| compound | symmetry | system | method | remark | result | experiment |
|---|---|---|---|---|---|---|
| Pt2Pd6Cr | P-1, triclinic | - | r2SCAN | - | elastic constant (C44) 68.1 GPa; elastic constant (C55) 56.9 GPa; elastic constant (C66) 68.3 GPa; elastic constant (C14) 8.5 GPa; elastic constant (C15) 16.7 GPa; elastic constant (C16) -5.3 GPa | - |
| Ru5Si3 | P63/mcm, hexagonal | - | r2SCAN | - | resistivity times mean free path along worst axis 40.5 ×10⁻¹⁶ Ω m² | - |
| I4/mcm Mo5Si3(100) on R-3m KNdTe2(10-14) | - | - | r2SCAN+rVV10 | - | shortest distance across 2.75 Å; interface dipole 1.11 eV | - |
| CaAgLi2F8 | C2/m, monoclinic | - | r2SCAN | - | calculated band gap 0.9 eV | - |
| BiAcLaN | P4/nmm, tetragonal | - | r2SCAN+rVV10 | - | field gradient Vzz (La) 16.0 ×10²¹ V/m²; field gradient's asymmetry (La) 0.00; quadrupole coupling size (La) 79.5 MHz; highest NQR line (La) 17.0 MHz; field gradient Vzz (Ac) -23.6 ×10²¹ V/m²; field gradient's asymmetry (Ac) 0.00 | - |
| TiIn | Pmma | - | r2SCAN | - | lattice constant a 4.897 Å; lattice constant b 3.020 Å; lattice constant c 5.172 Å; density 7.062 g/cm³; mean distance to the nearest neighbour 2.900 Å; shortest distance between two atoms 2.894 Å | - |
| scheelite WSrO4 | I41/a, tetragonal | - | revTPSS | - | lattice constant a 5.446 Å; lattice constant c 11.946 Å | a = 5.4 Å (tetragonal) |
| Tl2SnPbS3 | Cm | - | HSE06 | doubtful: it includes the strain energy of another functional's geometry | energy of mixing from Tl2Pb2S3 and Tl2Sn2S3 in the C2/m structure 0.839 meV/atom | - |
| (02-21)-oriented SrK4I6 surface | R-3c, rhombohedral | - | r2SCAN+rVV10 | - | surface energy 0.2 J/m² | - |
| CoScC2 | P4/nmm, tetragonal | - | r2SCAN | - | resistivity at 300 K 11 μΩ cm | - |
| příbramite (CuSbSe2) | Pnma | - | HSE06 | - | calculated least direct gap 1.29 eV | - |
| (312)-oriented Be4CdTe5 surface | I-4, tetragonal | - | r2SCAN+rVV10 | - | surface semilocal ionisation energy 5.41 eV; surface semilocal electron affinity 3.04 eV | - |
| (0001)-oriented Rh6Co5Ge surface | P-3m1, trigonal | - | r2SCAN | - | work function 4.9 eV | - |
| BaO2 | Cmce, orthorhombic | - | r2SCAN | - | energy above hull 73 meV/atom; cohesive energy 4.59 eV/atom; density 5.31 g/cm³ | BaO2 (tetragonal, I4/mmm): density = 5.43 g/cm³ |
| m-HfO2 | - | pair made of Hf-site Si and Hf-site In (Si_{Hf}–In_{Hf}) | PBE0 | some electrons of In_Hf–Si_Hf(-2) may be the host's own | binding energy (positive if they attract) (In_Hf(-1) + Si_Hf(-1) → In_Hf–Si_Hf(-2)) 0.15 eV | - |
| Eu2CN2Br2 | C2/m, monoclinic | - | r2SCAN | - | field gradient Vzz (Eu) 5.28 ×10²¹ V/m²; field gradient's asymmetry (Eu) 0.72; quadrupole coupling size (Eu) 115 MHz; highest NQR line (Eu) 31.9 MHz; field gradient Vzz (C) -4.11 ×10²¹ V/m²; field gradient's asymmetry (C) 0.05 | - |
| Ga2Au2HfSc | P-6m2, hexagonal | - | r2SCAN | - | resistivity times mean free path along worst axis 21.7 ×10⁻¹⁶ Ω m² | - |
| Cr2Na2SiSe6 | C2/m, monoclinic | - | r2SCAN | - | energy above hull 25 meV/atom; cohesive energy 3.55 eV/atom; density 4.46 g/cm³ | - |
| ScTiSb | P4/nmm | - | r2SCAN | - | nearest neighbours (Ti–Sb) 2.87 Å; nearest neighbours (Ti–Ti) 2.87 Å; nearest neighbours (Sc–Sb) 2.94 Å | - |
| SnZnCu2Se2S2 | C2, monoclinic | - | r2SCAN | - | volume 21 Å³ per atom | - |
| amorphous Si61Ca15Mg13B11 oxynitride with 45% N | - | - | r2SCAN+rVV10 | a learned potential made the glass | harmonic heat capacity (100 K) 0.246 J/(g K); harmonic heat capacity (150 K) 0.406 J/(g K); harmonic heat capacity (200 K) 0.541 J/(g K); harmonic heat capacity (250 K) 0.654 J/(g K); harmonic heat capacity (300 K) 0.747 J/(g K); harmonic heat capacity (400 K) 0.885 J/(g K) | - |
| TcTlCs2Cl6 | Fm-3m, cubic | - | r2SCAN+rVV10 | - | calculated least direct gap 0.62 eV; calculated band gap with spin-orbit coupling 0.55 eV | - |
| MgAlCrS4 | Imma | - | r2SCAN | - | net magnetic moment 0.0 μB per atom | - |
| AlSr2Si3 | Imm2, orthorhombic | - | r2SCAN | - | plasma energy 3.9 eV; root mean square Fermi speed 0.63 ×10⁶ m/s; states of both spins at Fermi level 0.35 per eV per atom; electron phonon coupling lambda 0.50; transport electron phonon coupling 0.52; phonon energy below which half of the transport coupling lies 19 meV | - |